crystal, space group, method, result
MoAg3I2Br6, C2/m, HSE06, largest absolute integrated magnetization in any Mo atomic sphere 2.01 μB; largest absolute integrated magnetization in any I atomic sphere 0.23 μB; largest absolute integrated magnetization in any Ag atomic sphere 0.18 μB
CoU2F10·8H2O, P21/c, HSE06, largest absolute integrated magnetization in any Co atomic sphere 2.66 μB; largest absolute integrated magnetization in any U atomic sphere 1.68 μB